First-principles data

We ran HSE on CaYIrO6 (space group P-31c) and found that its calculated lowest direct bandgap is 0.33 eV. When Rh$_2$SiSb (space group P2$_1$/m) is calculated with r²SCAN, the ⟨q$_{Bader}$⟩(Rh) is -0.66 e, the ⟨q$_{Bader}$⟩(Si) is 0.84 e and the ⟨q$_{Bader}$⟩(Sb) is 0.47 e. We ran r²SCAN on cesium thallium platinum oxide (Cs$_2$Tl$_2$PtO$_6$) (space group C2/m) and found that its effective mass of electrons is 0.67 m_e. When the aluminum-nitrogen pair (AlGe–NO) in alpha-quartz germanium oxide (space group P3$_1$21) is calculated with HSE (remark: Al_Ge–N_O(+2) has rearranged away from the named sites; the host may rearrange around Al_Ge–N_O(+2); another spin is within 0.1 eV), the defect magnetic moment μ in the q = +2 state is 0 Bohr magnetons. We ran GGA-PBEsol on Ba$_2$Ag$_2$SO$_3$ (space group Fmmm) and found that its atomic volume is 18.7 A^3/atom. We ran r2SCAN+rVV10 on ReCl2F6 (space group Pc) and found that its μ_Re is 0.43 Bohr magnetons. When lithium thallium fluoride (Li$_3$TlF$_6$) (space group P31c) (gap: G0W0) is calculated with G0W0 from r2SCAN, the calculated lowest direct QP bandgap (G0W0, before subtracting the exciton binding energy) is 6.95 eV. We ran r2SCAN+rVV10 on NH$_4$In$_4$I$_5$ (space group P$\bar{4}$) and found that its atomic volume is 26.4 A^3/atom. When Cr$_2$S$_3$ (dichromium trisulfide) (space group P$\bar{3}$) is calculated with r²SCAN, the m$_h$* (ab plane) is 2.0 m_e and the hole effective mass along c is 1.2 m_e. When tantalum cobalt germanide (TaCo$_4$Ge$_6$) (space group I$\bar{4}$2m) is calculated with HSE (remark: doubtful: the average over energy may be far from the value at the Fermi level itself, and can even change the other way), the electronic DOS in a window of about ±0.4 eV centered on the Fermi energy is 0.346 states/eV per atom. When Al (space group Fm-3m) (at 300 K) is calculated with r²SCAN, the frequency ω at which the normalized cumulative κ$_L$ reaches 50% is 198 cm^-1 and the frequency ω at which the normalized cumulative κ$_L$ reaches 90% is 267 cm^-1. We ran r²SCAN on Ta$_2$Nb$_5$Fe intermetallic (space group Pbam) and found that its calculated band gap is 0.00 eV. We ran r²SCAN on Sc$_2$Cu$_3$Al intermetallic (space group P6$_3$/mmc) and found that its unscreened Drude plasma energy is 4.02 eV, its minimum principal-axis bare plasma energy ħω_p,min is 3.80 eV, its energy of the lowest plasmon mode is 13.87 eV, its plasmonic figure of merit −ε′/ε″ at 633 nm is 0.31, its solar absorptance of an opaque sample is 37 % and its daylight transmission at 10 nm thickness is 28 %. When full-Heusler Ni$_2$MnGe (100) (2 Ni termination above MnGe) is calculated with r²SCAN, the work function is 4.52 eV. When calcium palladium vanadium oxide (CaPdVO$_5$) (space group P$\bar{1}$) is calculated with HSE, the calculated band gap is 1.08 eV. We ran r²SCAN on aluminum gallium vanadium oxide (AlGaV$_2$O$_8$) (space group C2/m) (remark: doubtful) and found that its effective mass of electrons is 5.25 m_e. We ran r²SCAN on the (102) surface plane of strontium nickel germanide (SrNi$_2$Ge$_2$) (space group I4/mmm) (spin polarisation off) and found that its work function is 3.84 eV. When the O 1s core level of Ag2ZnSiO4 (space group Pc) is calculated with HSE, the core-level binding energy referenced to the VBM is 527.70 eV. We ran GGA-PBEsol on ordered Mg$_{0.75}$Zn$_{0.25}$Se (space group Amm2) and found that its lowest optical-branch frequency at the BZ center (negative for an imaginary mode) is 49.03 cm^-1. When La$_4$AsSe$_3$ (space group I4/mmm) is calculated with r2SCAN+rVV10, the G is 40.0 GPa, the Young's modulus (Y) is 102 GPa, the ν is 0.27, the density ρ is 6.34 g/cm³, the K is 75.2 GPa and the universal anisotropic index is 2.1. When the (010) surface plane of yttrium cobalt germanide (Y$_3$Co$_2$Ge$_4$) (space group C2/m) (Y$_3$Co$_2$Ge$_4$ termination above Y$_3$Co$_2$Ge$_4$) is calculated with r²SCAN, the Ge surface-atom displacement along the outward normal, referenced to the slab center is 0.08 Å and the Co surface-atom displacement along the outward normal, referenced to the slab center is -0.09 Å. When NaYZn$_2$Ga$_2$ intermetallic (space group P$\bar{3}$m1) is calculated with optB88-vdW, the electronic DOS in a window of about ±0.2 eV centered on the Fermi energy is 0.287 states/eV per atom. When Cr2PdS6 (space group P-31m) (at 2 GPa) is calculated with PBEsol+DMFT, the maximum long-time d-shell magnetic moment in the paramagnetic phase is 2.422 Bohr magnetons and the instantaneous d-shell moment (maximum over sites) is 2.855 Bohr magnetons. When Ti$_2$Mo$_5$ intermetallic (space group C2/m) is calculated with r²SCAN, the formation energy from the elements is -0.14 eV/atom. We ran r2SCAN+rVV10 on glassy Zr–Al–Hf–O–N (21.5 at.% Zr, 8.7 at.% Al, 6.2 at.% Hf, 54.1 at.% O and 9.5 at.% N) (remark: a learned potential made the glass) and found that its density ρ is 5.821 g/cm³, its Young's modulus (Y) is 151.682 GPa, its ⟨CN_cation⟩ is 5.861, its mean bond distance is 2.078 Å and its E$_{form}$ is -3.248 eV/atom. We ran r2SCAN+SOC on C$_{24}$H$_{36}$N$_2$O$_6$S$_2$ (space group P$\bar{1}$) and found that its spin splitting of the valence band is 0.00 meV, its k-linear spin-splitting coefficient of the valence band is 0.00 eV Å, its spin splitting of the conduction band is 0.00 meV and its CB spin-splitting coefficient α is 0.00 eV Å. When lithium lead oxide (Li$_6$Pb$_2$O$_7$) (space group P$\bar{1}$) is calculated with r²SCAN, the occupation n_6s per Pb atom is 0.9, the barycentre of the filled part of the Pb 6s band referenced to the valence band edge E$_v$ is -6.52 eV, the occupation n_6p per Pb atom is 0.9, the barycentre of the filled part of the Pb 6p band referenced to the valence band edge E$_v$ is -2.98 eV, the occupation n_2p per O atom is 5.1 and the barycentre of the filled part of the O 2p band referenced to the valence band edge E$_v$ is -1.41 eV. When lanthanum platinum oxide (La$_2$Pt$_2$O$_5$) (space group P4$_2$/m) is calculated with r²SCAN, the V$_{zz}$ at the La nucleus is 7.14 ×10²¹ V/m², the asymmetry parameter η of the La EFG tensor is 0.95, the magnitude of the La quadrupole coupling constant is 35.6 MHz and the highest NQR transition frequency for La is 6.88 MHz. We ran HSE on a missing germanium atom (VGe) in Sr$_7$GeN$_6$ (space group Pbcn) and found that its (4+/3+) level relative to the valence band maximum is 0.45 eV, its (4+/3+) level's depth below the conduction band minimum is 1.70 eV, its (3+/+) level relative to the valence band maximum is 1.25 eV, its (3+/+) level's depth below the conduction band minimum is 0.90 eV, its (-/4-) level relative to the valence band maximum is 1.82 eV and its (-/4-) level's depth below the conduction band minimum is 0.33 eV. When RuCuIn intermetallic (space group P4/nmm) is calculated with r²SCAN, the density ρ is 10.26 g/cm³, the mean NN distance is 2.608 Å, the a-axis length is 2.950 Å, the lattice constant c is 10.39 Å and the mean bond length between the In site and its 14 nearest neighbours is 2.924 Å. When V$_2$FePt$_2$ intermetallic (space group C2/m) is calculated with r²SCAN, the μ_V is 1.46 Bohr magnetons, the μ_Fe is -2.89 Bohr magnetons and the μ_Pt is -0.05 Bohr magnetons. We ran r2SCAN with the coupling to phonons on YMgZn$_4$ intermetallic (space group P6/mmm) and found that its electronic heat capacity coefficient γ$_{el}$ (r2SCAN functional) is 10.56 mJ/(mol K²).